SrZnNi(PO4)2 in P-1, at 300 K by r2SCAN+U -> lattice thermal conductivity (k_L) 2.8 W/(m·K), lattice contribution to thermal conductivity in the isotopically pure limit 2.8 W/(m·K), polycrystalline lattice thermal conductivity (100 nm grain size) 2.0 W/(m·K), lattice thermal diffusivity 1.2 mm²/s, isochoric heat capacity per unit volume 2.41 MJ/(m³ K), heat-capacity-weighted mean anharmonic linewidth relative to frequency (%) 2.5
LaPdHg in P-62m by PBEsol with spin–orbit coupling -> Δ_SC 0.065 meV, λ_L 74 nm, coherence length in the superconducting state 790 nm, γ (with electron-phonon mass enhancement) 7.3 mJ/(K² mol of formula units), spin-summed density of states at the Fermi energy 0.71 per eV per atom, plasma frequency ω_p 3.2 eV